Q: What does HSE06+SOC give for the InGaP (18.75% In)/GaAsP (43.75% P) heterojunction, pseudomorphic on GaAs(001)?
A: The conduction band discontinuity ΔEc (positive if higher in GaAs₀.₅₆₂₅P₀.₄₃₇₅) is 0.055 eV, the valence band discontinuity ΔEv (positive if higher in In₀.₁₈₇₅Ga₀.₈₁₂₅P) is -0.231 eV, the theoretical band gap of In₀.₁₈₇₅Ga₀.₈₁₂₅P is 1.849 eV and the theoretical band gap of GaAs₀.₅₆₂₅P₀.₄₃₇₅ is 1.672 eV.

Task: estimate the r2SCAN+rVV10 result for FrYMnSe₃ (space group Cmcm).
Answer: theoretical Eg (direct) 2.14 eV and theoretical Eg (with SOC) 2.07 eV

Q: What does r²SCAN give for V3Ni10Cu5Pb2 (space group Amm2)?
A: The volume is 13.1 Å^3/atom.

Task: estimate the r2SCAN+rVV10 result for NaSr₂Cd₂Sb₃ (space group Pnma).
Answer: E(VB) − E(VB−1) 0.00 eV

Task: estimate the r²SCAN result for Ag2InGaO4 (space group P-3m1).
Answer: compression modulus 139 GPa

Task: estimate the LDA (VWN) result for Cu5Al (space group P-62m).
Answer: density of electronic states g(E) within roughly 0.4 eV on either side of the Fermi level 0.290 states/eV per atom

Task: estimate the r2SCAN+rVV10 result for Ga4GeSe4 (space group I-4).
Answer: volume 24.1 Å^3/atom

Q: What does r²SCAN give for BaMg₄Zn₄ (space group P4₂/nmc)?
A: The energy width ΔE of the hyperbolic window is 0.00 eV and the mean ε2 over 800–2500 nm (interband only, no Drude term) is 46.

Q: What does r²SCAN give for GdYCu₂O₂S₂ (space group P4mm)?
A: The m*_DOS (electrons) is 0.39 m₀, the 300 K effective density of conduction-band states NC is 6.2e+18 per cm³, the energy offset of the next same-spin conduction band is 0.45 eV, the effective mass of a hole (m*h) is 1.2 m₀, the density of states effective mass of holes is 2.8 m₀ and the VB effective density of states at room temperature is 1.2e+20 per cm³.

Q: What does r2SCAN+rVV10 give for WOCl₄ (space group I4)?
A: The CBM effective mass is 2.80 m₀.

Q: What does HSE06 give for Rb₂RaCd₂O₄ (space group C2/m)?
A: The theoretical VBM–CBM gap is 2.49 eV.

Q: What does r2SCAN+U give for NaUVO₅ (space group C2/c)?
A: The magnetic moment at the U site is 1.00 μB and the magnetic moment at the V site is 0.66 μB.

Q: What does r2SCAN+rVV10 give for Bi₂Te₃(0001)/LaAsTe(001)?
A: The interfacial work of separation is 0.582 J m-2, the shortest interatomic distance across the interface is 3.47 Å and the interfacial dipole shift is 0.425 eV.

Q: What does r2SCAN+rVV10 give for CrPS3 (space group Pnma)?
A: The energy above the convex hull is 95 meV atom⁻¹, the cohesion energy is 3.87 eV atom⁻¹ and the mass density is 3.05 g/cm³.

Task: estimate the r²SCAN result for Sc6ZrIn5 (space group Immm).
Answer: heat of formation -0.45 eV atom⁻¹

Q: What does r2SCAN+SOC give for Y₄C₇ (space group P2₁/c) (remark: The undoped crystal's own electrons and holes change the coefficient by 10 μV/K or more up to 10¹⁹ per cm³ at 300 K, up to 10²⁰ at 600 K and up to 10²⁰ at 900 K, and the second set's often at heavier doping and lower temperature too. Those values, of which some even have their sign reversed, hang on the gap, and on giving electrons and holes the same relaxation time. r2SCAN usually makes a gap too narrow. HSE06 gives these bands a gap of 0.33 eV)?
A: The undoped thermopower S at room temperature with relaxation time inversely proportional to the DOS is -97 uV/K, the undoped thermopower S at 600 K with relaxation time inversely proportional to the DOS is -77 uV/K and the undoped thermopower S at 900 K with relaxation time inversely proportional to the DOS is -77 uV/K.

Q: What does r2SCAN+rVV10 give for FrTlI2 (space group R-3m)?
A: The volume is 50.1 Å^3/atom.

Task: estimate the r2SCAN+rVV10 result for RbNa2BiTe3 (space group P213).
Answer: compression modulus 17 GPa

Q: What does HSE06 give for Y₂CrRuO₇ (space group Imma)?
A: The theoretical Eg (direct) is 1.04 eV.

Q: What does r²SCAN give for LiPaAsO (space group P4/nmm)?
A: The reflectance at 450 nm is 37 %, the reflectance at 550 nm is 33 %, the reflectance at 633 nm is 28 % and the reflectance at 650 nm is 27 %.

Q: What does r²SCAN give for BaFe₂O₄ (space group Cmc2₁)?
A: The compression modulus is 74 GPa.

Q: What does r²SCAN give for Pt₂P (space group Cmc2₁)?
A: The reflectance at 450 nm is 48 %, the reflectance at 550 nm is 53 %, the reflectance at 633 nm is 55 % and the reflectance at 650 nm is 56 %.

Q: What does r²SCAN give for Ca₃Zn₉In₂ (space group Immm)?
A: The electric field gradient (EFG) Vzz at indium nuclei is -5.81 ×10²¹ V/m², the asymmetry parameter η of the In EFG tensor is 0.54, the magnitude of CQ(In) is 109 MHz and the highest ν_NQR(In) is 17.7 MHz.

Q: What does r2SCAN with HSE06 band edges give for v_Si in BeSiAsP (space group I2₁2₁2₁) (growth conditions most conducive to defect formation) (remark: further charges may be stable)?
A: The ΔEf(q = +2) with the Fermi energy at the VBM is 1.59 eV, the ΔEf(q = +1) with the Fermi energy at the VBM is 1.78 eV, the ΔEf(q = 0) with the Fermi energy at the VBM is 2.47 eV, the ΔEf(q = -1) with the Fermi energy at the VBM is 4.25 eV, the ΔEf(q = -2) with the Fermi energy at the VBM is 5.64 eV and the ΔEf(q = -3) with the Fermi energy at the VBM is 7.40 eV.